{"compound": "monoclinic Na2FeO3", "space_group": "Cc", "method": "r2SCAN+U", "density [g/cm^3]": 3.60, "formation energy with respect to competing phases [meV per atom]": 22}
{"compound": "melt-quenched amorphous Si0.69Al0.17Ca0.14OxNy (N/(N+O) = 0.25)", "method": "r2SCAN+rVV10", "remark": "a learned potential made the glass", "density [g/cm^3]": 2.70}